formula; symmetry; theory; remark; result
Pt3Cu3Al2; Pmmm; r²SCAN; -; "colour CIELAB (L*) 81; colour CIELAB (a*) 2; colour CIELAB (b*) 4; colour CIELAB (C*) 5"
ordered K0.8Li0.2NbO3; Pm; r2SCANh; without LO-TO splitting; top optical phonon 930 cm⁻¹